First-principles data

With r2SCAN + spin-orbit coupling, we obtain for WCoPt6 (space group C2/m) an orbital moments (spins along b, W) of -0.005 μB.

With r2SCAN + spin-orbit coupling, we obtain for n-type carriers in Be4TeO7 (space group F-43m, no. 216) a highest power factor over relaxation time (300 K) of 2.4 ×10¹⁰ W/(m K² s), a highest power factor over relaxation time (600 K) of 6.7 ×10¹⁰ W/(m K² s) and a highest power factor over relaxation time (900 K) of 12 ×10¹⁰ W/(m K² s).